Simulation summary

Task: estimate the HSE result for SrAl2Ge2 (space group P-3m1).
Answer: calculated band-gap energy 0.00 eV

Q: What does r²SCAN give for KH2PO4 (monopotassium phosphate) (space group I-42d)?
A: The net spin moment is 0.00 Bohr magnetons per atom.

Task: estimate the PBE+rVV10L result for Ta3Si (space group Pm-3n) (cell parameters taken from V3Si).
Answer: density of states N(E) averaged over approximately E_F ± 0.2 eV 0.716 states/eV per atom

Task: estimate the GGA-PBE result for Dy3GaO6 (space group Cmc2_1).
Answer: formation enthalpy -3.15 eV per atom

Q: What does r2SCAN+rVV10 give for a free-standing 2D crystal of ZrNCl (zirconium nitride chloride) (space group R-3m) (2L)?
A: The energy of cleavage is 0.25 J/m2.

Task: estimate the r²SCAN result for TiCuSb (space group Cmcm).
Answer: maximum magnetic moment on an individual atom 0.78 μ_B, magnetisation μ_0M 0.00 T, absolute value of the spin polarization at E_F 0.0 % and energy of the lowest non-ferromagnetic order relative to the ferromagnetic state -11 meV per magnetic atom

Q: What does r2SCAN+rVV10 with independent particles and G0W0's gap, where absorption reaches 1 per μm give for MgInCl3 (space group Pnma) (gap: G0W0, wavelength: 230, thickness: 500)?
A: The photon energy at which the absorption coefficient reaches 1 μm⁻¹ is 3.86 eV.

Task: estimate the r²SCAN result for InGa4Sb5 (space group I-4).
Answer: calculated E_g^dir 0.368 eV

Q: What does GGA-PBE give for Ta2WMoC3 (space group P3m1)?
A: The formation enthalpy is -0.32 eV per atom.

Task: estimate the r²SCAN result for VP2O7 (space group Fdd2).
Answer: maximum magnetic moment on an individual atom 0.70 μ_B, magnetisation μ_0M 0.00 T and energy of the lowest non-ferromagnetic order relative to the ferromagnetic state -1 meV per magnetic atom

Task: estimate the MACE-MPA-0 (machine-learned potential) result for Cd2STe (space group P3m1) ((0001) plane strained biaxially by +4.5%, remaining dimensions unchanged).
Answer: frequency of the lowest Γ-point optical mode (negative values denote imaginary frequencies) 35.95 1/cm

Q: What does r²SCAN give for the (11-20) surface of Hg4ZnTe5 (space group R3m) (6.8 Å film)?
A: The surface ionization energy is 5.17 eV.